Simulation summary

formula	symmetry	method	result
ordered Mg2Sn0.5Si0.5	#123	MACE-MPA-0 (machine-learned potential)	unit cell volume (6 atoms) 142.0 Å³
C2 Nb3 W1	#8	r2SCAN meta-GGA	unit cell volume (Z = 2) 163.6 Å³
Li1 Nb1 Se3	#161	SevenNet-0+D3(BJ) (machine-learned potential)	unit cell volume (hexagonal axes, Z = 6) 633.2 Å³
AgNi2N4F5	I4/mmm	r2SCAN+rVV10	unit cell volume (24 atoms) 355.4 Å³; volume per atom 14.81 Å³
Al3 Ni4 Si5	#160	r2SCAN meta-GGA	conventional cell volume (hexagonal axes, 36 atoms) 484.9 Å³
C8 Pb1 Si7	#156	MACE-MPA-0 (machine-learned potential)	conventional cell volume 183.6 Å³; number of formula units Z 1
La1 P1 S4	#136	r2SCAN+rVV10	cell volume 623.8 Å³; number of formula units Z 4
Ge1 Ni1 Pt1	#129	PET-OMat-S (machine-learned potential)	conventional cell volume (Z = 2) 83.51 Å³; volume per atom 13.92 Å³